r²SCAN+rVV10 predicts that Cu2Se [C2/m] has a bulk modulus K of 49 GPa.

MACE-MPA-0+D3(BJ) (machine-learned potential) predicts that SrAg2SiTe3Se [P1] has a bulk modulus K of 35 GPa.

PET-MAD-S 1.6+D3(BJ) (machine-learned potential) gives ordered In0.75Ga0.25Sb [Amm2] a bulk modulus K of 45 GPa.

r2SCAN meta-GGA gives Nb3Mn8Ga [P3m1] a bulk modulus K of 88 GPa.

r²SCAN+rVV10 predicts that In2AlAs3 [Imm2] has a bulk modulus K of 66 GPa.

r2SCAN meta-GGA gives MgAg4In2 [P6_3/mmc] a bulk modulus K of 74 GPa.

r2SCAN meta-GGA gives V5P3N [P6_3/mcm] a bulk modulus K of 202 GPa.

r2SCAN meta-GGA predicts that Zr3Cr2Ga6 [Pmmn] has a bulk modulus K of 107 GPa.

r2SCAN meta-GGA predicts that Ti3Pd2Pt3 [Immm] has a bulk modulus K of 201 GPa.

r2SCAN meta-GGA predicts that Mg2IrP [Amm2] has a bulk modulus K of 90 GPa.

r2SCAN meta-GGA predicts that Sc2MoNi9 [P4/mmm] has a bulk modulus K of 186 GPa.

r2SCAN meta-GGA gives ScAu4 [I4/m] a bulk modulus K of 144 GPa.

r2SCAN meta-GGA gives Sc2InSe [R-3m] a bulk modulus K of 75 GPa.

r2SCAN meta-GGA predicts that Mn2Pd [Cmcm] has a bulk modulus K of 111 GPa.

r2SCAN meta-GGA predicts that Ca3Pd7Zn2 [R-3m] has a bulk modulus K of 106 GPa.

r2SCAN meta-GGA predicts that Ca3AgIn [Cmcm] has a bulk modulus K of 30 GPa.

DFT (PBEsol) predicts that GeTiO3 [R-3] has a bulk modulus K of 39 GPa.

r2SCAN meta-GGA gives Ni2Pd6CuAu3Al6 [Cm] a bulk modulus K of 161 GPa.

r²SCAN+rVV10 predicts that C14H30N2O14 [P-1] has a bulk modulus K of 21 GPa.

r²SCAN+U predicts that LiCrGe2O6 [C2/c] has a bulk modulus K of 117 GPa.

r2SCAN meta-GGA gives Zr3V2Ge3 [P6_3/mcm] a bulk modulus K of 130 GPa.

r2SCAN meta-GGA predicts that MgAl2TeO6 [C2/c] has a bulk modulus K of 110 GPa.

r2SCAN meta-GGA gives TiFeAl [I4mm] a bulk modulus K of 125 GPa.

PET-OMat-S (machine-learned potential) predicts that ordered Ru5Si0.5Ge0.5 [C2/m] has a bulk modulus K of 253 GPa.

HSEsol gives NbPt [P4/nmm] a bulk modulus K of 249 GPa.

r2SCAN meta-GGA predicts that Ti3TaN [C2/m] has a bulk modulus K of 173 GPa.

r2SCAN meta-GGA gives YAlGe [Cmcm] a bulk modulus K of 88 GPa.

r²SCAN+rVV10 predicts that C10H10N4OS [P-1] has a bulk modulus K of 16 GPa.

r2SCAN meta-GGA gives Ca2O [P4_2/mnm] a bulk modulus K of 49 GPa.

r²SCAN+rVV10 predicts that ordered MgTe0.5S0.5 [P6_3/mmc] has a bulk modulus K of 63 GPa.

MEAM (force field) gives Ti3Co5 [Cmmm] a bulk modulus K of 169 GPa.

r2SCAN meta-GGA gives Ba6SnO8 [Fm-3m] a bulk modulus K of 79 GPa.